Calculated properties

HSE06+SOC predicts that hole transport in PbZrS3 (#62) has a peak thermoelectric power factor per relaxation time at 300 K of 6.3 ×10¹⁰ W/(m K² s), a peak thermoelectric power factor per relaxation time at 600 K of 14 ×10¹⁰ W/(m K² s) and a peak thermoelectric power factor per relaxation time at 900 K of 22 ×10¹⁰ W/(m K² s).

DFT (PBEsol) gives trigonal BaSi2 (P-3m1) (-2.25% biaxial strain in the (11-20) plane) an electronic mean free path at T = 300 K of 6.863 nm.

hybrid DFT (HSE06) predicts that Ba6OSe3S2 (C2/m) has a high-frequency dielectric constant of 4.50, a refractive index of 2.12, a birefringence of 0.005, a reflectance in the transparent region below the gap of 0.129 and an electronic polarisability of 49.7 Å³ per formula unit.

SevenNet-0 (machine-learned potential) gives Y2ZnTiO6 (#148) a lowest zone-centre optic mode frequency (negative when imaginary) of 72.03 cm⁻¹.

DFT (r2SCAN) gives a Ti2RuIr2Ge2(110) slab (#122) a γ_surf of 2.0 J/m².

r²SCAN+rVV10 predicts that InGaBi (#11) has a bare intraband plasma frequency ħω_p of 7.35 eV, a minimum Drude plasma frequency over polarization directions of 6.71 eV, a position of the lowest plasmon resonance of 12.70 eV, a negative of the ratio of the real to the imaginary part of the permittivity at 633 nm of 1.1, a solar-weighted absorptance of an optically thick sample of 17 % and a visible light transmittance of a 10 nm film of 11 %.

DFT (r2SCAN) predicts that Ba3LuRuIrO9 (#186) has a net magnetization of 0.0 μB/atom.

r²SCAN+SOC gives K3PoF (Pm-3m) a SO split-off energy of 2.19 eV, a valence-band spin splitting of 0.00 meV, a linear-in-k valence-band spin-splitting parameter of 0.00 eV Å, a CB spin splitting of 0.00 meV and a CB spin-splitting coefficient α of 0.00 eV Å.